Calculated properties

[r2SCAN+rVV10] monoclinic La3AsPO (No. 11): magnetization M = 0.03 μ_B/atom
[PBE0] baddeleyite-type HfO2, nitrogen interstitial defect next to a sulfur substitutional on oxygen (remark: S_O–N_i(+5) can rearrange into a lower defect; S_O–N_i(+5) may not be converged; S_O–N_i(+3) can rearrange into a lower defect; S_O–N_i can rearrange into a lower defect; a level of S_O–N_i may be missing): (+5/+3) CTL above the VBM = 1.52 eV
[r2SCAN+rVV10 shifted to the HSE06 gap] trigonal CrPoBr (No. 156): calculated optical absorption onset relative to E_g = 1.57 eV, optical absorption edge at 10 μm⁻¹ (direct transitions only) = 2.07 eV, α_direct at λ = 589 nm = 15 per μm, theoretical maximum power conversion efficiency of a 0.5 μm thick solar cell from direct absorption = 1.4 %
[r2SCAN+SOC] C3H4CuN3S (P21/c): spin splitting ΔE_VB = 0.00 meV, VB spin-splitting coefficient α = 0.00 eV Å, conduction-band spin splitting = 0.00 meV, conduction-band spin-splitting constant α = 0.00 eV Å
[r²SCAN] orthorhombic Nb2RuIr5 (No. 55): ε_2^inter(0.5 eV) = 39, ε_2^inter(0.75 eV) = 36, ε_2^inter(1 eV) = 41, ε_2^inter(1.25 eV) = 38, ε_2^inter(1.5 eV) = 27, ε_2^inter(2 eV) = 41
[r²SCAN] rhombohedral Ca2LaZn9 (No. 166) (remark: metallic, and in good metals electrons carry most of the heat): K/G = 1.83, speed of sound (longitudinal) = 4.35 km/s, transverse speed of sound = 2.45 km/s, average acoustic velocity = 2.72 km/s, T_Debye = 306 K, minimum lattice thermal conductivity = 0.73 W m⁻¹ K⁻¹
[r²SCAN] MgIn8Sn2 (C2/m): average Mg Bader charge = 1.50 e, average In Bader charge = -0.09 e, average Sn Bader charge = -0.40 e
[r2SCAN+rVV10 shifted to the HSE06 gap] Cd(XeF2)(BF4)2 (P21/c): optical absorption edge at 1 μm⁻¹ (direct transitions only) = 5.28 eV, calculated optical absorption onset relative to E_g = 0.37 eV, optical absorption edge at 10 μm⁻¹ (direct transitions only) = 6.65 eV, α_direct at λ = 589 nm = 0.00 per μm, theoretical maximum power conversion efficiency of a 0.5 μm thick solar cell from direct absorption = 0.0 %
[MACE-MPA-0 (machine-learned potential)] AuGeTe4 (C2/m), +2.4% biaxial strain in the (010) plane, other dimensions held: minimum optical phonon frequency ω_min at the Γ point (imaginary modes negative) = 42.47 cm⁻¹
[r2SCAN+rVV10] KGe3As3 (C2/m): magnetization M = 0.00 μ_B/atom
[rev-vdW-DF2] Y2SSe2 (R3m): CBM effective mass = 0.67 mₑ
[r2SCAN+rVV10] tetragonal BaSiSb2 (No. 122), (211) face: surface energy per unit area = 0.60 J/m2
[r²SCAN] tetragonal ZrMnAu4 (No. 123): colour parameter L* = 74, CIE 1976 a* coordinate = 0.00, b* (CIELAB color) = 0.00, chroma in the CIE L*a*b* colour space = 1
[HSE06+D3] monoclinic PNO2F6 (No. 12), at 3 GPa: cell volume per atom = 10.9 A^3/atom
[r²SCAN] orthorhombic La3GaO6 (No. 36), neutral gallium-site vacancy, Ga-rich: E_f = 7.96 eV
[r2SCAN+rVV10 with HSE06 band edges] cubic InAs (No. 216), iridium substitutional on indium, in the growth that favours it most: defect formation energy ΔH_D,q (q = +2, E_F = E_V) = 2.11 eV, defect formation energy ΔH_D,q (q = +1, E_F = E_V) = 2.20 eV, defect formation energy ΔH_D,q (q = 0, E_F = E_V) = 2.60 eV, defect formation energy ΔH_D,q (q = -1, E_F = E_V) = 3.50 eV